First-principles data

crystal, symmetry, case, functional, remark, result
Rb₂TeAt₆, "I4/m, no. 87", "(101) surface plane, d_slab = 20.2 Å", WC, doubtful: it includes the strain energy of another functional's geometry, E_surf 0.1 J m-2
YCuMg30O32, P4/mmm, -, r²SCAN shifted to the HSE06 gap, -, static index of refraction (electronic only) 1.69; electronic part of the relative permittivity (εel) 2.87; 589 nm refractive index 1.71; long-wavelength birefringence 0.001; refractive-index anisotropy at 589 nm 0.001; Abbe number 67